DFT results

r2SCAN+rVV10 gives MgSe₂ (100) (Pa3̄)/BaSnO₃ (100) (Pm3̄m) a work of separation of 1.02 J/m², a shortest distance across of 2.05 Å and an interface dipole of 0.756 eV.
DD-RSH-CAM gives interstitial Te in γ-TeO2 (space group P212121) a transition level above valence band (+4/+2) of 2.22 eV, a transition level below conduction band (+4/+2) of 2.95 eV, a transition level above valence band (+2/0) of 3.02 eV, a transition level below conduction band (+2/0) of 2.15 eV, a transition level above valence band (0/-2) of 3.73 eV and a transition level below conduction band (0/-2) of 1.44 eV.